{"compound": "tetragonal Pt2Ag2Zn", "space_group": "I4/mmm, no. 139", "method": "PET-OMat-S (machine-learned potential)", "incompressibility [GPa]": 140}
{"compound": "F-43m CdS(110) grown on I-42m Cu2HgSiTe4(001)", "method": "r²SCAN+rVV10 with HSE06 band edges", "Ev(CdS) - Ev(Cu2HgSiTe4) [eV]": -1.62, "Ec(CdS) - Ec(Cu2HgSiTe4) [eV]": -0.201}